Calculated properties

## SrZn2P2 (P-3m1)
PBEsol results
conventional cell volume: 99.63 Å³
number of atoms in the cell: 5